First-principles data

Na2ScIn3Te6 (space group P-3m1)
functional: r2SCAN+rVV10
unit-cell volume (12 atoms): 351.0 Å³

Cs2Rb2TeSe (space group P21/m, #11)
functional: MACE-MPA-0+D3(BJ) (machine-learned potential)
unit-cell volume: 590.3 Å³
number of formula units Z: 2

A15 Ta3Sb
functional: SevenNet-l3i5 (machine-learned potential)
unit cell volume (Z = 2): 149.1 Å³

B2 YIn
functional: PBEsol
cell volume (Z = 1): 50.90 Å³

Mo9Ge (space group P42/mmc, #131)
functional: r²SCAN
conventional cell volume (40 atoms): 622.8 Å³

rock-salt RbBr (space group Fm-3m, #225)
functional: PBEsol
cell volume V (Z = 4): 320.7 Å³

RuPd3Ge4 (space group Pm)
functional: PBEsol
volume of the unit cell: 123.2 Å³
number of atoms in the cell: 8

Ta4MoW5 (space group P4/mmm, #123)
functional: PBEsol
unit cell volume (10 atoms): 163.0 Å³
volume per atom: 16.30 Å³